At the PET-OMat-S (machine-learned potential) level, Cu2HgGeS4 in Fmm2 shows a volume of the unit cell (Z = 4) of 653.3 Å³.
According to r²SCAN, Al2SiO5 in C2, no. 5 has a conventional cell volume of 196.0 Å³ and a number of atoms in the cell of 16.
According to GGA-PBE, half-Heusler ZrCoAs has a volume of the unit cell of 198.8 Å³ and a number of atoms in the cell of 12.
At the PET-OMAD-S (machine-learned potential) level, Ag5CuSn6 in R-3, no. 148 shows a volume of the conventional unit cell (hexagonal axes) of 783.9 Å³ and a number of formula units Z of 3.
According to GGA-PBEsol, Ti2CoAl in P4/mmm, no. 123 has a unit-cell volume (4 atoms) of 56.11 Å³.
At the GGA-PBEsol level, PtCu3 in R-3m shows a unit-cell volume (hexagonal axes) of 150.3 Å³, a number of atoms in the cell of 12 and a volume per atom of 12.53 Å³.
At the LAK level, Cs2CdGe3S8 in P212121, no. 19 shows a unit cell volume of 1679 Å³ and a number of atoms in the cell of 56.
At the r²SCAN+rVV10 level, C18H15FO in Pc, no. 7 shows a cell volume V of 639.1 Å³ and a number of formula units Z of 2.
At the r²SCAN level, W3S4 in R-3 shows a unit cell volume (hexagonal axes, 42 atoms) of 806.0 Å³.
At the GGA-PBE level, hexagonal diamond Sn shows a unit cell volume of 146.9 Å³ and a number of atoms in the cell of 4.
According to PET-MAD-S 1.6+D3(BJ) (machine-learned potential), InSbSeTe2 in Cm, no. 8 has a cell volume of 603.8 Å³ and a number of atoms in the cell of 20.
At the r²SCAN+rVV10 level, C6H6NO6PZn in P21/m shows a volume of the unit cell of 423.4 Å³ and a number of formula units Z of 2.
At the r²SCAN level, ZrCu2Sn2 in I4/mmm, no. 139 shows a unit-cell volume of 189.0 Å³, a number of atoms in the cell of 10 and a volume per atom of 18.90 Å³.
At the GGA-PBEsol level, BaMoS4 in I41/a, no. 88 shows a cell volume V (Z = 4) of 652.1 Å³ and a volume per atom of 27.17 Å³.
At the HSE level, BaZn2Ge2 in I4/mmm, no. 139 shows a volume of the conventional unit cell of 218.5 Å³ and a number of formula units Z of 2.
According to GGA-PBEsol, CdHg3Zn6S10 in Pm, no. 6 has a unit cell volume of 430.8 Å³ and a number of formula units Z of 1.
At the MACE-MPA-0 (machine-learned potential) level, SrYGa4 in I-4m2, no. 119 shows a unit cell volume of 280.5 Å³ and a number of atoms in the cell of 12.
According to optPBE-vdW, PtNiCuAl in Pmmm has a unit cell volume (Z = 1) of 52.39 Å³ and a volume per atom of 13.10 Å³.
According to r²SCAN, Li7BiSe2 in Ibam, no. 72 has a volume of the conventional unit cell of 1477 Å³ and a number of atoms in the cell of 80.
At the r²SCAN+rVV10 level, CaPd4Bi12 in Im-3 shows a conventional cell volume (Z = 2) of 964.2 Å³ and a volume per atom of 28.36 Å³.
At the MACE-MPA-0 (machine-learned potential) level, Li2TaNbO6 in R-3, no. 148 shows a unit-cell volume (hexagonal axes) of 330.8 Å³ and a number of formula units Z of 3.
According to GGA-PBEsol, NaLi2CuO2 in I4mm, no. 107 has a unit cell volume of 138.9 Å³ and a number of atoms in the cell of 12.
According to PET-OMat-S+D3(BJ) (machine-learned potential), InN in F-43m has a unit cell volume of 126.1 Å³ and a number of atoms in the cell of 8.
According to GGA-PBEsol, ZrW2TaSi4 in Pm, no. 6 has a unit-cell volume (8 atoms) of 120.4 Å³.